DFT results

| Formula | Symmetry | Functional | Result |
|---|---|---|---|
| cesium gold silicide CsAu3Si | No. 12 | r2SCAN | energy above hull 2 meV/atom; cohesive energy 3.44 eV/atom; states at Fermi level 0.22 per eV per atom; unenhanced Sommerfeld coefficient 2.65 mJ/(mol K²); density 9.34 g/cm³; formation energy with spin-orbit coupling -0.329 eV/atom |
| Cr3Fe | Cmmm | r2SCAN | energy above hull 175 meV/atom; cohesive energy 3.61 eV/atom; states at Fermi level 0.28 per eV per atom; unenhanced Sommerfeld coefficient 2.68 mJ/(mol K²); density 6.80 g/cm³ |
| SrPt2InSn | P21/m | r2SCAN | energy above hull 0.0 meV/atom; cohesive energy 4.62 eV/atom; states at Fermi level 0.47 per eV per atom; unenhanced Sommerfeld coefficient 5.55 mJ/(mol K²); density 10.13 g/cm³; formation energy with spin-orbit coupling -0.821 eV/atom |
| intermetallic ZrCo4In | No. 216 | r2SCAN | energy above hull 37 meV/atom; cohesive energy 4.66 eV/atom; states at Fermi level 1.37 per eV per atom; unenhanced Sommerfeld coefficient 19.44 mJ/(mol K²); density 8.75 g/cm³ |
| intermetallic Y3Pd2Cu | No. 11 | r2SCAN | energy above hull 2 meV/atom; cohesive energy 4.77 eV/atom; states at Fermi level 0.71 per eV per atom; unenhanced Sommerfeld coefficient 10.02 mJ/(mol K²); density 6.80 g/cm³ |
| barium iridium tin nitride Ba2Ir2Sn2N | No. 12 | r2SCAN | energy above hull 37 meV/atom; cohesive energy 4.85 eV/atom; states at Fermi level 0.54 per eV per atom; unenhanced Sommerfeld coefficient 8.96 mJ/(mol K²); density 8.38 g/cm³; formation energy with spin-orbit coupling -0.609 eV/atom |
| intermetallic MgNbRhZn | No. 216 | r2SCAN | energy above hull 87 meV/atom; cohesive energy 4.09 eV/atom; states at Fermi level 0.12 per eV per atom; unenhanced Sommerfeld coefficient 1.08 mJ/(mol K²); density 7.60 g/cm³ |
| scandium germanide Sc5Ge3 | No. 193 | r2SCAN | energy above hull 0.0 meV/atom; cohesive energy 4.89 eV/atom; states at Fermi level 0.55 per eV per atom; unenhanced Sommerfeld coefficient 10.32 mJ/(mol K²); density 4.57 g/cm³ |